[PBEsol+DMFT at 600 K, paramagnetic] Ti₃CO₂ [Fddd]: mass enhancement by DMFT = 1.23, electronic heat capacity coefficient γ by DMFT, per formula unit = 6.3 mJ/(mol K²), instantaneous local moment by DMFT = 1.503 μB, lasting local moment by DMFT = 0.11 μB, paramagnet's gap by DMFT = 0.0 eV